DFT results

Task: estimate the DFT (r2SCAN) result for tetragonal ordered ZrHfSi$_{0.25}$Ge$_{0.75}$ (I4mm, No. 107).
Answer: lowest optical phonon at the zone centre (negative if imaginary) 60.89 cm⁻¹

Task: estimate the hybrid DFT (HSE06) result for a neutral Ni antisite on the Sn site (Ni$_{Sn}$) in cubic Hf-Rh-Ni-Sn compound HfRhNiSn (F$\bar{4}$3m, No. 216) (supercell of 32 atoms).
Answer: density of states within about 0.4 eV of the Fermi level 0.476 states/eV per atom

Q: What does DFT (r2SCAN) give for TiCrRhZn (F-43m)?
A: The site moments (Ti) is -0.28 μB, the site moments (Cr) is 3.12 μB and the site moments (Rh) is 0.07 μB.

Task: estimate the DFT (r2SCAN) result for monoclinic Co-Ni-Ir compound Co$_3$Ni$_2$Ir$_3$ (C2/m, No. 12).
Answer: mean Bader charge (Co) 0.42 e, mean Bader charge (Ni) 0.12 e and mean Bader charge (Ir) -0.50 e

Task: estimate the r2SCAN shifted to the HSE06 gap result for monoclinic sodium zinc tin phosphide (Na$_2$Zn$_3$SnP$_4$) (Cm, No. 8).
Answer: calculated onset above band gap 0.79 eV, onset of direct absorption at 10 per μm 2.69 eV, direct absorption at 589 nm 4.4 per μm and efficiency of an ideal solar cell 0.5 μm thick by direct absorption 21.3 %

Q: What does DFT (r2SCAN) give for the complex formed by a substitutional Be impurity at the Si site and a substitutional Ge impurity at the Si site (Be$_{Si}$–Ge$_{Si}$) in 4H-silicon carbide (P6$_3$mc, No. 186)?
A: The transition level above valence band (0/-1) is 0.17 eV and the transition level above valence band (-1/-2) is 0.83 eV.

Task: estimate the DFT (r2SCAN) result for Y3GaO6 (Cmc21).
Answer: Frohlich binding (hole) 331 meV and Frohlich binding (electron) 127 meV

Task: estimate the r2SCAN+rVV10 result for tetragonal GaGe$_2$Sb (I$\bar{4}$2d, No. 122).
Answer: formation energy 0.01 eV per atom

Q: What does DFT (r2SCAN) give for CaAu2Zn2Ga (P-3m1)?
A: The permittivity at 633 nm (ε1) is -14 and the permittivity at 633 nm (ε2) is 19.

Q: What does DFT (r2SCAN) give for a (110)-oriented surface of monoclinic zinc ruthenium oxide (ZnRuO$_4$) (P2/c, No. 13)?
A: The work function is 6.34 eV.

Task: estimate the DFT (r2SCAN) result for orthorhombic Ge$_2$ON$_2$ (Cmc2$_1$, No. 36) (remark: signs depend on the cell's orientation).
Answer: second-harmonic coefficient (d33) -5.62 pm/V, second-harmonic coefficient (d31) 2.56 pm/V and second-harmonic coefficient (d32) 1.78 pm/V

Q: What does DFT (r2SCAN) give for hexagonal Pr-Co-Ga compound Pr$_8$CoGa$_3$ (P6$_3$mc, No. 186)?
A: The quadrupole coupling size (Ga) is 10.7 MHz and the highest NQR line (Ga) is 6.05 MHz.

Q: What does DFT (r2SCAN) give for orthorhombic calcium scandate (Cmcm, No. 63) (evaluated at temperature T = 600 K)?
A: The cubic forces at classical thermal displacements percent of harmonic is 20, the four phonon percent of heat carrying phonons scattering is 13 and the tunnelling percent of conductivity is 16.

Q: What does DFT (r2SCAN) give for tetragonal Ba$_2$FeO$_3$F (P4/nmm, No. 129)?
A: The Neel temperature is 335 K, the mean field temperature is 750 K, the Curie Weiss temperature is -700 K, the magnon bandwidth is 83 meV and the fastest magnon speed is 34 km/s.

Q: What does DFT (r2SCAN) give for a (0001)-oriented surface of hexagonal hafnium niobium manganese germanide (HfNbMn$_3$Ge) (P6$_3$mc, No. 186)?
A: The surface energy is 2.43 J/m².

Q: What does DFT (r2SCAN) give for rhombohedral sodium strontium ruthenium oxide (NaSr$_7$Ru$_2$O$_{12}$) (R32, No. 155)?
A: The shear modulus is 55 GPa and the Young's modulus is 141 GPa.

Q: What does r2SCAN+rVV10 give for amorphous As-Te-Ge (35 at.% Te and 28 at.% Ge, balance As) (remark: a learned potential made the glass)?
A: The density is 5.229 g/cm³, the Young's modulus is 29.584 GPa, the mean coordination is 2.943, the mean bond length is 2.576 Å and the formation energy is 0.082 eV/atom.

Q: What does r2SCAN+rVV10 with HSE06 band edges give for a substitutional I impurity at the Te site (I$_{Te}$) in orthorhombic cesium telluride (Cs$_2$Te$_3$) (Cmc2$_1$, No. 36) (8b (0.25 0.33 0.85), allowed μ$_i$ giving the lowest defect E$_{form}$) (remark: further charges may be stable)?
A: The formation energy with Fermi level in mid gap is 0.47 eV.

Q: What does DFT (r2SCAN) give for the (01-19) surface of Nb3Pt2B7 (P-3m1)?
A: The work function is 4.67 eV.

Q: What does DFT (r2SCAN) give for Zr3Zn3N (Fd-3m)?
A: The field gradient Vzz (Zr) is -6.35 ×10²¹ V/m², the field gradient's asymmetry (Zr) is 0.32, the quadrupole coupling size (Zr) is 27.0 MHz, the highest NQR line (Zr) is 7.95 MHz, the field gradient Vzz (N) is -0.56 ×10²¹ V/m² and the field gradient's asymmetry (N) is 0.00.

Task: estimate the r2SCAN+rVV10 result for a (130)-oriented surface of orthorhombic barium lanthanum silver sulfide (BaLaAgS$_3$) (Cmcm, No. 63) (Ag-terminated, with BaS beneath).
Answer: outer atoms move out from slab middle (Ag) -0.33 Å

Q: What does Meep, on r2SCAN give for La5AuIn2 (I4/mcm) (gap: HSE06)?
A: The mask's difference in best focus between two pitches is 13.1 nm and the contrast of the mask's dense lines is 92.5 %.

Q: What does r2SCAN+rVV10 give for monoclinic C$_{15}$H$_{16}$Br$_2$Cl$_2$O$_4$V (P2/c, No. 13)?
A: The electrons per atom (filled shells, V 3d) is 3.5, the band centre from the valence band top (filled shells, V 3d) is -1.74 eV, the electrons per atom (filled shells, H 1s) is 0.7, the band centre from the valence band top (filled shells, H 1s) is -6.34 eV, the electrons per atom (filled shells, C 2p) is 2.7 and the band centre from the valence band top (filled shells, C 2p) is -5.61 eV.

Task: estimate the hybrid DFT (HSE06) result for the complex formed by a substitutional S impurity at the N site and a substitutional S impurity at the N site (S$_{N}$–S$_{N}$) in wurtzite aluminum nitride (remark: at or just beyond a band edge in HSE06).
Answer: transition level above valence band (-1/-2) 5.94 eV and transition level below conduction band (-1/-2) -0.34 eV

Task: estimate the r2SCAN + SOC result for tetragonal copper beryllium tin telluride (Cu$_2$BeSnTe$_4$) (I$\bar{4}$, No. 82) (remark: The undoped crystal's own electrons and holes change the coefficient by 10 μV/K or more up to 10¹⁸ per cm³ at 300 K, up to 10¹⁹ at 600 K and up to 10²⁰ at 900 K, and the second set's often at heavier doping and lower temperature too. Those values, of which some even have their sign reversed, hang on the gap, and on giving electrons and holes the same relaxation time. r2SCAN usually makes a gap too narrow. HSE06 gives these bands a gap of 0.57 eV).
Answer: undoped conductivity over relaxation time (300 K) 0.15 ×10¹⁸ per Ω m s, undoped conductivity over relaxation time (600 K) 1.3 ×10¹⁸ per Ω m s and undoped conductivity over relaxation time (900 K) 3.5 ×10¹⁸ per Ω m s

Task: estimate the DFT (r2SCAN) result for cubic La-Ga compound La$_3$Ga(111) (Pm$\bar{3}$m, No. 221) (La$_3$Ga-terminated, with La$_3$Ga beneath).
Answer: surface energy 0.76 J/m²

Task: estimate the DFT (PBEsol) result for Y2ZrO5 (Cmc21) (on the lattice of Bi2ZrO5).
Answer: lowest optical phonon at the zone centre (negative if imaginary) 46.59 cm⁻¹, mean electronic relative permittivity 3.977 and long-wavelength refractive index (mean over directions) 1.994

Q: What does r2SCAN+U+rVV10 give for monoclinic Mo$_2$OF$_8$ (C2/m, No. 12)?
A: The volume is 14.8 Å³ per atom.

Q: What does DFT (r2SCAN) give for rhombohedral copper gallium tungsten oxide (CuGaW$_2$O$_6$) (R3, No. 146) (biaxial ε$_∥$ = -0.8%, (0001) plane)?
A: The calculated band gap is 0.00 eV.

Task: estimate the r2SCAN + SOC result for AgMnSnS4 (Imma).
Answer: magnetic anisotropy constant 0.49 MJ/m³ and magnetic anisotropy energy 0.45 meV per magnetic atom

Task: estimate the r2SCAN+rVV10 result for Y4SiPTe2 (P2/m).
Answer: bulk modulus 73 GPa

Q: What does r2SCAN+U+rVV10 give for TlBaMnCl5 (C2/c)?
A: The formation energy is -1.90 eV per atom.